[PET-OMAD-S (machine-learned potential)] AgInBi (R3m, no. 160): unit cell volume (hexagonal axes) = 217.7 Å³, number of formula units Z = 3, volume per atom = 24.19 Å³
[r2SCAN] HgBeTe₂ (I4̄2d, no. 122): conventional cell volume = 450.7 Å³, number of formula units Z = 4, volume per atom = 28.17 Å³
[PET-OMAD-S (machine-learned potential)] HgZnS₂ (R3m, no. 160): cell volume V (hexagonal axes) = 265.2 Å³, number of formula units Z = 3
[r2SCAN] InGa₄AlP₄Sb₂ (Cm, no. 8): volume of the unit cell = 574.7 Å³, number of atoms in the cell = 24
[PBEsol] PbCl2-type calcium chloride: cell volume V (12 atoms) = 268.0 Å³
[PBE+D3(BJ)] PbZnI₄ (R3̄m, no. 166): unit cell volume (hexagonal axes, Z = 3) = 647.6 Å³, volume per atom = 35.98 Å³
[PBEsol] 6R-CaGe2 (R-3m): volume of the unit cell (hexagonal axes) = 414.8 Å³, number of atoms in the cell = 18
[r2SCAN] Zr₂BeBN (R3̄m, no. 166): unit-cell volume (hexagonal axes) = 351.6 Å³, number of formula units Z = 6, volume per atom = 11.72 Å³
[r2SCAN] Li₁₀Lu₁₀O₁₉ (P2₁/m, no. 11): volume of the conventional unit cell = 939.1 Å³, number of formula units Z = 2
[r2SCAN] CuSi₂P₃ (Cmc2₁, no. 36): unit cell volume = 428.2 Å³, number of atoms in the cell = 24
[r2SCAN] LiMoAsO₆ (R3, no. 146): unit cell volume (hexagonal axes, Z = 3) = 273.5 Å³, volume per atom = 10.13 Å³
[PBE] Mn₂CoCuSb₂ (R3m, no. 160): cell volume (hexagonal axes) = 315.7 Å³, number of formula units Z = 3
[PBEsol] TiNbO₄ (Cmmm, no. 65): unit cell volume = 132.3 Å³, number of atoms in the cell = 12, volume per atom = 11.02 Å³
[PBE+U] Gd2Mn3Ru (Ama2): volume of the conventional unit cell = 432.7 Å³, number of atoms in the cell = 24
[r2SCAN+rVV10] LiVMoO₆ (R3, no. 146): unit cell volume (hexagonal axes, 27 atoms) = 290.8 Å³
[HSE06] beta-aluminum titanate (Cmcm, no. 63): unit-cell volume (32 atoms) = 323.2 Å³
[r2SCAN] Lu2Mn2FeGaSi4 (P4/mnc): cell volume (Z = 4) = 600.0 Å³
[r2SCAN] Magnéli phase W₁₀O₂₉: cell volume V = 1078 Å³, number of atoms in the cell = 78, volume per atom = 13.82 Å³
[r2SCAN] LaPt₅ (P6/mmm, no. 191): cell volume V = 112.0 Å³, number of atoms in the cell = 6, volume per atom = 18.67 Å³
[OFR2] V₂GaC (R3m, no. 160): cell volume V (hexagonal axes) = 139.8 Å³, number of formula units Z = 3, volume per atom = 11.65 Å³
[r2SCAN] D024 HfPt3 (P63/mmc): volume of the unit cell (16 atoms) = 256.6 Å³
[LDA] zinc oxide (Pm3̄n, no. 223): unit cell volume (12 atoms) = 169.5 Å³
[r2SCAN+rVV10] Tl₃Cr₂ZrSe₆ (C2/m, no. 12): volume of the conventional unit cell = 583.7 Å³, number of formula units Z = 2
[rev-vdW-DF2] Ca2MgS3 (Immm): conventional cell volume (Z = 2) = 253.0 Å³
[PBEsol] CaPd2Ag (I4/mmm): unit cell volume (Z = 4) = 277.4 Å³
[PBE+D3] Ir2S3 (Pbcn): cell volume (Z = 4) = 311.4 Å³, volume per atom = 15.57 Å³
[r2SCAN+rVV10] PdScAlTe₅ (P3̄m1, no. 164): unit-cell volume = 2275 Å³, number of formula units Z = 10
[LDA] Zr₃Ti₂Zn (P4/mmm, no. 123): unit-cell volume (6 atoms) = 109.6 Å³
[PBE] beta-silver telluride: unit cell volume (12 atoms) = 281.5 Å³
[HSE06] K₂ZnSe₂ (Ibam, no. 72): unit-cell volume = 598.1 Å³, number of formula units Z = 4
[r2SCAN] Co₂GaGe (Fm3̄m, no. 225): volume of the unit cell = 188.5 Å³, number of atoms in the cell = 16
[r2SCAN] NiTa3S6 (P6322): cell volume V (20 atoms) = 346.2 Å³